1. La6P3As2Bi (C2/m): BEEF-vdW (remark: doubtful: it includes the strain energy of another functional's geometry) ΔEf -1.47 eV per atom
2. monoclinic strontium pyroniobate (Sr2Nb2O7) (C2/m): SCAN+rVV10 ΔEf -3.21 eV per atom
3. orthorhombic Ba3N4W (Pnma): r²SCAN ΔEf -1.11 eV per atom
4. monoclinic Cs2S3U (C2/m): r2SCAN+rVV10 ΔEf -1.68 eV per atom
5. HgInGaSnP4 (I-4): r2SCAN+rVV10 ΔEf -0.21 eV per atom
6. FeGa2TeO8 (Cmmm): r2SCAN+U ΔEf -1.60 eV per atom
7. HfZr2S2Se2Te2 (Cm): HSE06+D3(BJ) ΔEf -1.46 eV per atom
8. IrSi3 (P63mc): OFR2 ΔEf 0.11 eV per atom